DFT results

At the r2SCAN+U level, Fr3CrF7 in Pbam shows a cell volume V of 463.3 Å³ and a number of formula units Z of 2.
At the BLYP level, Be2SiO4 in R-3 shows a cell volume V (hexagonal axes) of 1155 Å³, a number of atoms in the cell of 126 and a volume per atom of 9.170 Å³.
At the DFT (r2SCAN) level, LaYO4 in P1 shows a unit-cell volume (12 atoms) of 170.1 Å³ and a volume per atom of 14.18 Å³.
According to DFT-PBE, Cs4BiNbBr4Cl8 in C2/m has a volume of the conventional unit cell (36 atoms) of 1403 Å³ and a volume per atom of 38.98 Å³.
According to hybrid DFT (HSE06), IrRhAl2 in Fm-3m has a unit cell volume (16 atoms) of 211.3 Å³ and a volume per atom of 13.20 Å³.
According to hybrid DFT (HSE06), Mn2FeIn in F-43m (remark: not the ground state) has a volume of the unit cell of 276.5 Å³ and a number of formula units Z of 4.
At the PET-OMat-S (machine-learned potential) level, Li2CaAg2As2 in R-3m shows a volume of the unit cell (hexagonal axes) of 401.8 Å³ and a number of formula units Z of 3.
According to r2SCAN+rVV10, Ho2ZnSb4 in P-4m2 has a unit cell volume (7 atoms) of 179.2 Å³.
According to SevenNet-0 (machine-learned potential), LiSnO3 in P4mm has a conventional cell volume (5 atoms) of 68.56 Å³.
According to r2SCAN0, Ba24Sr11ScO36 in Pmm2 has a conventional cell volume of 1398 Å³, a number of formula units Z of 1 and a volume per atom of 19.41 Å³.
At the DFT (r2SCAN) level, ScMnIn5 in P4/mmm shows a cell volume V (7 atoms) of 158.3 Å³ and a volume per atom of 22.62 Å³.
According to DFT (r2SCAN), zinc-blende AgF has a cell volume V of 153.1 Å³ and a number of formula units Z of 4.
At the hybrid DFT (HSE06) level, NaCaLaCl6 in P3 shows a unit cell volume of 215.1 Å³ and a number of atoms in the cell of 9.
At the r2SCAN+D4 level, SiH2Se in Cm shows a cell volume of 456.5 Å³ and a number of formula units Z of 6.
According to DFT (LDA), Li4AgBr5 in R3m has a unit cell volume (hexagonal axes, Z = 3) of 721.7 Å³.
At the r2SCAN+rVV10 level, K3C4S in P3m1 shows a conventional cell volume of 771.8 Å³, a number of formula units Z of 4 and a volume per atom of 24.12 Å³.